Compound, Functional, Remark, Conduction-band edge of the second layer above that of the first layer [eV]
GaP0.3125As0.6875/Hg0.1875Zn0.375Mg0.4375S heterojunction (substrate: GaAs(110)), HSE06 with spin–orbit coupling, this method failed a lab check: barrier for electrons, -0.215